Calculated properties

At the r2SCAN+rVV10 level, PtSeS in P21/m (at 600 K) shows a v_median of heat carriers along the axis of smallest κ of 0.64 km/s and a median relaxation time τ of the heat carriers in the most thermally resistive direction of 22 ps.

According to r2SCAN with HSE06 band edges, a La vacancy defect in lanthanum disilicate (La2Si2O7) in P1 (site 1a at 0.06 0.53 0.48) has an emission linewidth at 300 K for electron capture by the -2 charge state of 0.81 eV.

According to r2SCAN + spin-orbit coupling, CuCr4TiSe8 (copper chromium titanium selenide) in F-43m has an orbital magnetic moment of copper with spins along the a axis of 0.008 Bohr magnetons, an orbital magnetic moment of chromium with spins along the a axis of -0.005 Bohr magnetons and an orbital magnetic moment of titanium with spins along the a axis of -0.025 Bohr magnetons.

At the DFT-r2SCAN level, intermetallic SrCaPdPt in Amm2 shows an EFG Vzz (Sr) of 1.19 ×10²¹ V/m², a ηQ(Sr) of 0.99, a Sr quadrupolar coupling magnitude of 8.74 MHz, a frequency of the uppermost Sr NQR line of 1.33 MHz, an EFG Vzz (Ca) of -1.50 ×10²¹ V/m² and a ηQ(Ca) of 0.30.

According to DFT-r2SCAN, Zr4TiAl3 in Pmma has an EFG Vzz (Ti) of -0.52 ×10²¹ V/m², a ηQ(Ti) of 0.36, a Ti quadrupolar coupling magnitude of 3.09 MHz and a frequency of the uppermost Ti NQR line of 0.653 MHz.

According to DFT-r2SCAN, Sr2MgCu3As4 (strontium magnesium copper arsenide) in P-4m2 (remark: metallic, and in good metals electrons carry most of the heat) has a Pugh's ratio B/G of 1.87, a longitudinal wave velocity of 4.64 km/s, a transverse sound velocity of 2.60 km/s, an average sound velocity of 2.89 km/s, a Debye characteristic temperature of 319 K and a minimal lattice thermal conductivity (k_min) of 0.75 W m-1 K-1.

At the r2SCAN+U+rVV10 level, the (311) surface of TiV2O4 in Fd-3m shows an E_surf of 1.84 J m⁻².

According to r2SCAN+U, YbFe(PO4)2 in C2/m has an E_hull of 39 meV/atom and a mass density of 4.90 g/cm3.